Calculated properties

compound; space group; functional; remark; result
PbAu2Y2; P42/mnm; r2SCAN; -; "unit-cell volume 478.0 Å³; number of atoms in the cell 20"
InAg2CuLa4; R-3m; BEEF-vdW; -; "cell volume (hexagonal axes) 684.1 Å³; number of formula units Z 3; volume per atom 28.50 Å³"
Fe6Mn; C2/m; r2SCAN; "not the ground state; doubtful: it relaxed to a cell whose proportions differ from the given one's by over 8%"; "cell volume V 173.7 Å³; number of atoms in the cell 14"
Zn3BeSeTe3; Cm; vdW-DF3-opt1; -; "unit-cell volume 403.6 Å³; number of formula units Z 2; volume per atom 25.22 Å³"